First-principles data

When NaSr3Mg8 in R3m is calculated with DFT (r2SCAN), the average Bader volume per Na atom is 12.0 Å3, the average Bader volume per Sr atom is 24.8 Å3 and the average Bader volume per Mg atom is 35.1 Å3.
We ran DFT (r2SCAN) on NbMnP in Pnma and found that its average Bader volume per Nb atom is 13.5 Å3, its average Bader volume per Mn atom is 10.7 Å3 and its average Bader volume per P atom is 16.2 Å3.